Calculations on Mg4Ag2Ga5 (space group P2/m) with DFT-r2SCAN yield an Ag–Ga nearest-neighbor distance of 2.67 Å, a closest Ga–Ga contact distance of 2.72 Å and a Mg–Ag nearest-neighbor distance of 2.84 Å.
With DFT-r2SCAN, we obtain for VNiPd (space group Pmmn) a V–Ni nearest-neighbor distance of 2.40 Å and a V–Pd nearest-neighbor distance of 2.61 Å.
Calculations on Li3Sr2HgSb4 (space group P-4m2) with r²SCAN+rVV10 yield a Li–Sb nearest-neighbor distance of 2.62 Å, a Hg–Sb nearest-neighbor distance of 2.89 Å and a Sr–Sb nearest-neighbor distance of 3.55 Å.
Calculations on MgMoNi$_6$ (space group #123) with DFT-r2SCAN yield a Mo–Ni nearest-neighbor distance of 2.50 Å, a closest Ni–Ni contact distance of 2.50 Å and a Mg–Ni nearest-neighbor distance of 2.54 Å.